Computed values

r2SCAN+rVV10 gives C13H10N4S in C2/c a unit cell volume of 1164 Å³ and a number of formula units Z of 4.
PET-MAD-S 1.6 (machine-learned potential) predicts that MgHgZn3Te5 in R3m has a unit-cell volume (hexagonal axes) of 925.9 Å³ and a number of formula units Z of 3.
r2SCAN+rVV10 gives AgAuF6 in I41/acd a conventional cell volume of 1687 Å³ and a number of formula units Z of 16.
PBE+U gives LiCr2F7 in C2/c a conventional cell volume of 468.0 Å³, a number of formula units Z of 4 and a volume per atom of 11.70 Å³.
PET-OMAD-S (machine-learned potential) predicts that Al3BN2P2 in P-4m2 has a cell volume of 102.5 Å³ and a number of formula units Z of 1.
PBEsol gives Mg3GaN in Pm-3m a unit cell volume of 77.35 Å³ and a number of atoms in the cell of 5.
r²SCAN predicts that X2 phase Y2SiO5 has a unit cell volume (Z = 8) of 858.2 Å³ and a volume per atom of 13.41 Å³.
PBEsol gives ZnGeAs2 in R3m a unit cell volume (hexagonal axes) of 271.3 Å³, a number of formula units Z of 3 and a volume per atom of 22.61 Å³.
PBE predicts that t-ZrO2 has a cell volume V of 69.79 Å³ and a number of formula units Z of 2.
r²SCAN predicts that La4Lu in Immm has a cell volume V of 354.2 Å³ and a number of atoms in the cell of 10.
PBE0 predicts that GdScO3 in Pnma has a unit cell volume (Z = 4) of 250.0 Å³.
HSE06 predicts that InB2NSb2 in Cm has a unit cell volume of 219.6 Å³ and a number of atoms in the cell of 12.
LAK gives ScAl2N3 in P3m1 a volume of the conventional unit cell of 71.48 Å³ and a number of atoms in the cell of 6.
MS-B86bl gives MgMnSe2 in P4/mmm (remark: not the ground state) a unit cell volume (Z = 3) of 248.9 Å³ and a volume per atom of 20.75 Å³.
r2SCAN+rVV10 predicts that Rb4N5(N3)I2 in Amm2 has a unit cell volume (Z = 2) of 671.2 Å³.
PBEsol predicts that Al2WMo3 in P2/m has a unit cell volume of 90.99 Å³, a number of formula units Z of 1 and a volume per atom of 15.16 Å³.